Within r²SCAN+rVV10, rhombohedral indium monoselenide (0001)/La$_3$TaO$_7$(110) is found to have a W$_{sep}$ of 0.29 J/m², a shortest interatomic distance across the interface of 2.97 Å and an interface dipole barrier of 0.26 eV.
Within r²SCAN+rVV10, Fm-3m LaTe(100) on P-4m2 InGaP2(001) [zincblende (100)] (remark: this method failed a lab check: work of separation) is found to have a W$_{sep}$ of 1.15 J/m².
Hf$_3$Si$_2$(111)/Ag$_3$Sn(001) was studied in r²SCAN+rVV10, where its W$_{sep}$ equals 2.63 J/m², its shortest interatomic distance across the interface equals 2.74 Å and its work function difference (Hf$_3$Si$_2$ minus Ag$_3$Sn) equals -0.46 eV.
Fm-3m PbF2(111) on P4/mmm K2PdCl4(100) was studied in r²SCAN+rVV10, where its W$_{sep}$ equals 0.217 J/m², its shortest interatomic distance across the interface equals 2.77 Å and its interface dipole barrier equals 1.09 eV.
Within r²SCAN+rVV10, AgMg(110) on titanium monoboride (210) is found to have a W$_{sep}$ of 2.38 J/m², a work of adhesion (limited to the metal's work of cohesion) of 2.18 J/m², an equilibrium contact angle of 0 degrees and an equilibrium interface separation d$_{eq}$ of 1.97 Å.